Cu2ZrSe3 in C2/m | r2SCAN + SOC (remark: The undoped crystal's own electrons and holes change the coefficient by 10 μV/K or more up to 10¹⁸ per cm³ at 600 K and up to 10¹⁹ at 900 K, and the second set's often at heavier doping and lower temperature too. Those values, of which some even have their sign reversed, hang on the gap, and on giving electrons and holes the same relaxation time. r2SCAN usually makes a gap too narrow) | σ/τ (no doping, third principal direction, T = 300 K): 2.6e-05 ×10¹⁸ per Ω m s | σ/τ (no doping, third principal direction, T = 600 K): 0.0098 ×10¹⁸ per Ω m s | σ/τ (no doping, third principal direction, T = 900 K): 0.094 ×10¹⁸ per Ω m s
Pd5Te in C2/m | DFT (r2SCAN) | shear elastic modulus: 36 GPa | Young's modulus: 100 GPa
HgMgTe2 in No. 31, -0.75% axial strain in the [010] direction | hybrid DFT (HSE06) | d_max from Hg to its first coordination shell: 2.849 Å | mean transverse strain ε_trans: 0.239 %
Cd2HgO3 in No. 166, hole transport | r2SCAN + SOC (remark: The undoped crystal's own electrons and holes change the coefficient by 10 μV/K or more up to 10¹⁹ per cm³ at 600 K and up to 10²⁰ at 900 K, and the second set's often at heavier doping and lower temperature too. Those values, of which some even have their sign reversed, hang on the gap, and on giving electrons and holes the same relaxation time. r2SCAN usually makes a gap too narrow. HSE06 gives these bands a gap of 1.35 eV) | Seebeck coefficient (1e+18 cm⁻³ doping, 600 K): -27 μV/K | Seebeck coefficient (1e+19 cm⁻³ doping, 600 K): 539 μV/K | Seebeck coefficient (1e+20 cm⁻³ doping, 600 K): 398 μV/K | Seebeck coefficient (1e+21 cm⁻³ doping, 600 K): 202 μV/K
CdTlRb2F6 in No. 87 | DFT (r2SCAN) | total DOS at the Fermi energy calculated with SOC: 0.25 per eV per atom
P-6m2 WC(10-11) on R3m MoS2(0001) | r2SCAN+rVV10 (remark: this method failed a lab check: work of separation) | work of separation (WoS): 1.57 J m⁻²
Bi(01-12)–PtS2 monolayer interface | r2SCAN+rVV10 | W_ad (unrelaxed): 0.380 J m⁻² | contact work function: 4.199 eV
Sc3S4 in No. 12 | vdW-DF2 (remark: doubtful: it includes the strain energy of another functional's geometry) | enthalpy of formation: -2.22 eV per atom
BiZnMg6 in No. 38 | DFT (r2SCAN) | imaginary dielectric function ε_2 (interband only) at 3 eV: 7.3 | imaginary dielectric function ε_2 (interband only) at 5 eV: 1.5
Sc5InAl2 in I4/mcm | DFT (r2SCAN) | paramagnetic Curie temperature θ_p: 39 K
HfNbCu in P4/nmm | DFT (r2SCAN) | imaginary dielectric function ε_2 (interband only) at 0.5 eV: 41 | imaginary dielectric function ε_2 (interband only) at 0.75 eV: 30 | imaginary dielectric function ε_2 (interband only) at 1 eV: 26 | imaginary dielectric function ε_2 (interband only) at 1.25 eV: 26 | imaginary dielectric function ε_2 (interband only) at 1.5 eV: 21 | imaginary dielectric function ε_2 (interband only) at 2 eV: 24
phosgenite (Pb2CO3Cl2) | DFT (r2SCAN) | average on-site IFC (Pb): 75 N/m | average on-site IFC (C): 854 N/m | average on-site IFC (O): 371 N/m | average on-site IFC (Cl): 33 N/m
UTlBr6 in No. 9 | r2SCAN+rVV10 | net magnetic moment μ: 0.00 Bohr magnetons per atom
Fe4RuTi5 in No. 123 | SevenNet-l3i5 (machine-learned potential) | mean atomic volume: 13.2 Å³ per atom
CrCuF5 in No. 12 | r2SCAN+U | D_calc: 3.88 g/cc
Pt3RuY2Si4 in No. 115 | SevenNet-l3i5 (machine-learned potential) | mean atomic volume: 17.2 Å³ per atom
RuCr4Nb5 in No. 123 | DFT (r2SCAN) | density of states at the Fermi level: 0.66 per eV per atom
SnAg14Mg in No. 123 | DFT (r2SCAN) | imaginary dielectric function ε_2 (interband only) at 0.5 eV: 128 | imaginary dielectric function ε_2 (interband only) at 0.75 eV: 62 | imaginary dielectric function ε_2 (interband only) at 1 eV: 31 | imaginary dielectric function ε_2 (interband only) at 1.25 eV: 15 | imaginary dielectric function ε_2 (interband only) at 1.5 eV: 9.1 | imaginary dielectric function ε_2 (interband only) at 2 eV: 5.2
Sb2TeSe2 in No. 160, Se on the Sb site (Se_Sb), crystallographic site 3a located at 0, 0, 0 | r2SCAN+rVV10 with HSE06 band edges | ZPL (e⁻ capture at q = 0): 0.38 eV | Franck–Condon shift for electron capture at charge 0: 0.21 eV | average phonon energy ⟨ħω⟩ for electron trapping at a defect of charge 0: 14 meV | lower limit of the Huang-Rhys parameter for electron capture at q = 0: 15.1 | classical ΔE_b for nonradiative electron capture at charge 0: 0.03 eV
RuNbTa2 in No. 123 | DFT (r2SCAN) | imaginary dielectric function ε_2 (interband only) at 3 eV: 19 | imaginary dielectric function ε_2 (interband only) at 5 eV: 17
Li2CaMoF8 in I-4 | r2SCAN+U | EFG V_zz (Ca): -1.76 ×10²¹ V/m² | η_Q(Ca): 0.00 | abs(C_Q) for Ca: 1.73 MHz | highest pure quadrupole resonance frequency of calcium: 0.372 MHz | EFG V_zz (Mo): -1.56 ×10²¹ V/m² | η_Q(Mo): 0.00
Bi2Ni4Hf3Sb2 in No. 121 | DFT (r2SCAN) | α_e: 0.121 | polaron binding energy E_pol (electron): 3.5 meV | effective mass of the electron polaron: 0.38 mₑ | hole polaron coupling constant (Froehlich alpha): 0.155 | polaron binding energy for holes: 4.5 meV | hole polaron effective mass: 0.55 mₑ
Ga2CoBa in No. 63 | DFT (r2SCAN) | T_ord (mean field): 391 K | magnon bandwidth: 165 meV
IrRu4Ag in P3m1 | DFT (r2SCAN) | enthalpy of formation: 0.12 eV per atom